Simulation summary

We ran PBEsol+D3 on Ca2MgZnN2I2 in Cmm2, orthorhombic and found that its unit cell volume is 379.9 Å³ and its number of formula units Z is 2. When SrPt3P in I4mm is calculated with r2SCAN+SOC, the unit cell volume (Z = 2) is 182.3 Å³. We ran r2SCAN meta-GGA on MnCuSb in F-43m and found that its unit cell volume is 225.4 Å³ and its number of atoms in the cell is 12. We ran DFT-LDA on Si (elemental silicon) and found that its unit cell volume (8 atoms) is 156.5 Å³. When W2MoSi2C5 in P3m1, trigonal is calculated with SevenNet-l3i5 (machine-learned potential), the volume of the conventional unit cell (Z = 1) is 117.3 Å³ and the volume per atom is 11.73 Å³. We ran r2SCAN meta-GGA on LaAu4In in F-43m, cubic and found that its unit cell volume is 509.9 Å³, its number of formula units Z is 4 and its volume per atom is 21.25 Å³. We ran MACE-MPA-0 (machine-learned potential) on La2AuZn3 in Pmm2, orthorhombic and found that its volume of the conventional unit cell (Z = 1) is 141.2 Å³. When Au2In2BiSb in R3m is calculated with HSE06 hybrid DFT, the cell volume V (hexagonal axes, 18 atoms) is 464.0 Å³. When MgIn2O4 (magnesium indate) in Imma, orthorhombic is calculated with HSE06 hybrid DFT, the conventional cell volume (Z = 4) is 349.7 Å³ and the volume per atom is 12.49 Å³. When Y2S2Se in Immm, orthorhombic is calculated with PET-OMAD-S (machine-learned potential), the volume of the unit cell (Z = 2) is 266.5 Å³ and the volume per atom is 26.65 Å³. When schafarzikite (FeSb2O4) is calculated with r2SCAN meta-GGA, the conventional cell volume is 441.0 Å³ and the number of atoms in the cell is 28. When BaC4O4 (barium squarate) in I4_1/amd, tetragonal is calculated with r2SCAN meta-GGA, the unit-cell volume is 615.1 Å³ and the number of atoms in the cell is 36. When ZnAgRhH6 in F-43m, cubic is calculated with optB88-vdW, the volume of the unit cell is 307.0 Å³ and the number of atoms in the cell is 36. We ran DFT-LDA on MnP-type NiSi in Pnma and found that its volume of the conventional unit cell is 92.18 Å³, its number of formula units Z is 4 and its volume per atom is 11.52 Å³. We ran optPBE-vdW on Ti6C3N2 in C2/m, monoclinic and found that its cell volume (Z = 2) is 241.0 Å³ and its volume per atom is 10.95 Å³. When GeHfO4 in P-42_1m, tetragonal is calculated with r2SCAN meta-GGA, the volume of the conventional unit cell (Z = 2) is 130.5 Å³ and the volume per atom is 10.88 Å³.